crystal & space group & method & result \\
\hline
O₅Y₄ & P3̄m1 & r2SCAN & cell volume (9 atoms) 142.7 Å³ \\
C₆H₆O₂S & P2₁/c & r2SCAN+rVV10 & cell volume (60 atoms) 602.4 Å³; volume per atom 10.04 Å³ \\
RbLiPtF6 & P312 & AM05 & cell volume 155.2 Å³; number of formula units Z 1 \\
Ga₂GeN₄Zn & I4̄2m & PBEsol & cell volume 181.3 Å³; number of formula units Z 2 \\
Ge₂Pd₂Sr & I4/mmm & optB88-vdW & cell volume (Z = 2) 206.2 Å³ \\
Be₂Cu₄GeSe₈Si & Imm2 & r2SCAN & cell volume 643.2 Å³; number of formula units Z 2 \\
B1 sodium iodide & - & PBEsol & cell volume 261.2 Å³; number of formula units Z 4 \\
In₂Ir₂MgNb₃Ni & Amm2 & HSE12s & cell volume 295.0 Å³; number of atoms in the cell 18 \\
GaGe₂LiN₄ & Pc & HSE06 & cell volume 175.4 Å³; number of formula units Z 2 \\
As₆GaSc₅ & P4/mmm & PBEsol & cell volume 238.9 Å³; number of formula units Z 1 \\
GaInPt₂ & P4/mmm & r2SCAN & cell volume 65.05 Å³; number of formula units Z 1 \\
AlCaSi & I4₁md & MACE-MPA-0 (machine-learned potential) & cell volume 265.6 Å³; number of formula units Z 4 \\
CMnV & Pmn2₁ & r2SCAN & cell volume (Z = 2) 64.08 Å³ \\
SnCdSeTe & P63mc & rev-vdW-DF2 & cell volume (Z = 2) 267.9 Å³ \\
Pt₂Si₂Sn & P6₃/mmc & BEEF-vdW & cell volume (10 atoms) 183.1 Å³ \\
NiPt₂Zn & Cmmm & HSE06 & cell volume (8 atoms) 108.1 Å³; volume per atom 13.51 Å³ \\